DFT results

Compound  Symmetry  Method  Remark  Result
In<sub>2</sub>Rh<sub>5</sub>As  No. 55  hybrid DFT (HSE06)  -  theoretical E<sub>g</sub> 0.00 eV
HgReTi<sub>2</sub>  No. 123  r2SCAN+rVV10  -  atomic volume 16.5 A^3/atom
Ca<sub>2</sub>NaSbBr<sub>8</sub>  No. 10  r2SCAN+rVV10  -  energy above the hull (EAH) 34 meV atom⁻¹; cohesive energy 3.32 eV atom⁻¹; crystallographic density D<sub>x</sub> 3.77 g/cm³; ΔH<sub>f</sub> (incl. SOC) -1.630 eV atom⁻¹
KVO<sub>2</sub>(SeO<sub>4</sub>)·3H<sub>2</sub>O  No. 4  DFT (r2SCAN)  without LO-TO splitting  ω<sub>max</sub>(Γ) 3685 cm-1